First-principles data

monoclinic Y₅Pt₂ intermetallic (space group C2/c, No. 15) by r2SCAN → computed E_gap 0.00 eV
monoclinic strontium manganese neptunium sulfide (Sr₂MnNpS₆) (space group P2₁/c, No. 14) by r2SCAN → absolute local spin moment on Mn including SOC 3.91 Bohr magnetons, absolute local spin moment on Np including SOC 2.06 Bohr magnetons, spin contribution to the total magnetic moment with SOC 5.91 μB per formula unit